DFT results

- MgPbC4N4S4 in I-4: TM cell volume V 514.2 Å³, number of formula units Z 2
- RbNaPo in P4/nmm: PET-MAD-S 1.6 (machine-learned potential) cell volume V 236.3 Å³, number of atoms in the cell 6
- Sc$_5$PBi$_3$As in Imm2: r2SCAN cell volume V (20 atoms) 482.0 Å³
- ZrH$_2$Te in R3m: r2SCAN cell volume V (hexagonal axes, Z = 3) 170.9 Å³
- Ti$_3$C$_2$ in R$\bar{3}$c: MACE-MPA-0 (machine-learned potential) cell volume V (hexagonal axes) 357.0 Å³, number of formula units Z 6
- AgInCuSn in Pmn2$_1$: SevenNet-l3i5 (machine-learned potential) cell volume V (Z = 2) 168.1 Å³, volume per atom 21.02 Å³
- PbHg$_2$SSe$_2$ in P$\bar{3}$m1: r2SCAN cell volume V (Z = 1) 146.4 Å³
- Mo$_2$S$_3$Se in P$\bar{6}$m2: optB88-vdW cell volume V 227.7 Å³, number of formula units Z 2, volume per atom 18.97 Å³
- cubic perovskite potassium trifluoroberyllate: HSE06 cell volume V 50.40 Å³, number of atoms in the cell 5, volume per atom 10.08 Å³
- V2Ru2OsTe in I-4m2: r2SCAN cell volume V (24 atoms) 432.2 Å³
- ZnHg$_2$S$_2$Se in P3m1: Stillinger-Weber (force field) cell volume V (6 atoms) 144.3 Å³
- Ni$_8$SbAs$_2$ in C2/m: r2SCAN cell volume V (Z = 2) 267.7 Å³
- monopotassium phosphate in I$\bar{4}$2d: r2SCAN cell volume V (32 atoms) 379.8 Å³, volume per atom 11.87 Å³
- Ga4PAs2Sb in R3m: PET-OMat-S (machine-learned potential) cell volume V (hexagonal axes) 589.4 Å³, number of formula units Z 3, volume per atom 24.56 Å³
- CdZn5STe5 in P3m1: r2SCAN+D3(BJ) cell volume V (Z = 1) 330.7 Å³, volume per atom 27.56 Å³
- Tl$_2$In$_2$IClBr$_2$ in P4mm: PET-OMAD-S (machine-learned potential) cell volume V 243.4 Å³, number of atoms in the cell 8
- LiHf2N3 in P-3m1: PBEsol cell volume V (Z = 1) 68.10 Å³
- Y$_2$SSe$_2$ in R$\bar{3}$m: r2SCAN+D3(BJ) cell volume V (hexagonal axes, 15 atoms) 406.1 Å³
- BaRhN in P42/mmc: r2SCAN cell volume V (6 atoms) 123.7 Å³, volume per atom 20.61 Å³
- RbInHf$_2$O$_6$ in P4/mmm: r2SCAN cell volume V (10 atoms) 149.3 Å³, volume per atom 14.93 Å³
- CaBiNiSbO$_6$ in Pc: HSE06 cell volume V 242.8 Å³, number of formula units Z 2, volume per atom 12.14 Å³
- RbTlS3 in P21: r2SCAN+rVV10 cell volume V (Z = 2) 299.6 Å³
- InGaSb2 in Pmn21: PET-OMAD-S (machine-learned potential) cell volume V 251.6 Å³, number of atoms in the cell 8
- Ca$_3$InTe$_4$ in Pm$\bar{3}$m: r2SCAN cell volume V 257.2 Å³, number of formula units Z 1